Task: estimate the r2SCAN result for LaMg$_5$Zn$_2$ (space group Immm).
Answer: plasma frequency 4.85 eV, v$_F$,rms 7.20 ×10⁵ m/s, ρλ 15.8 ×10⁻¹⁶ Ω m², smallest intraband plasma frequency 4.37 eV, max. plasma freq. 5.46 eV and product of bulk resistivity and mean free path (ρ$_{0λ}$) along the optimal axis 12.0 ×10⁻¹⁶ Ω m²

Task: estimate the r2SCAN result for La$_2$Pt$_4$Si$_3$Ti (space group P$\bar{4}$m2).
Answer: plasma frequency 3.30 eV, v$_F$,rms 3.94 ×10⁵ m/s, ρλ 20.5 ×10⁻¹⁶ Ω m², smallest intraband plasma frequency 1.86 eV, max. plasma freq. 3.81 eV and product of bulk resistivity and mean free path (ρ$_{0λ}$) along the optimal axis 16.2 ×10⁻¹⁶ Ω m²

Task: estimate the r2SCAN result for Ni$_{12}$Zr (space group I4/mmm).
Answer: plasma frequency 3.77 eV, v$_F$,rms 2.29 ×10⁵ m/s, ρλ 10.2 ×10⁻¹⁶ Ω m², smallest intraband plasma frequency 3.56 eV, max. plasma freq. 4.15 eV and product of bulk resistivity and mean free path (ρ$_{0λ}$) along the optimal axis 8.34 ×10⁻¹⁶ Ω m²

Q: What does r2SCAN give for PRu$_2$W (space group P4/mmm)?
A: The plasma frequency is 5.83 eV, the v$_F$,rms is 6.65 ×10⁵ m/s, the ρλ is 10.3 ×10⁻¹⁶ Ω m², the smallest intraband plasma frequency is 5.60 eV, the max. plasma freq. is 5.94 eV and the product of bulk resistivity and mean free path (ρ$_{0λ}$) along the optimal axis is 9.79 ×10⁻¹⁶ Ω m².